crystal & symmetry & theory & volume of the conventional unit cell (Z = 4) [Å³] \\
\hline
GaAl2N3 & #8 & PET-OMat-S (machine-learned potential) & 263.9 \\
BaPbSnF6 & #63 & r2SCAN+rVV10 & 664.6 \\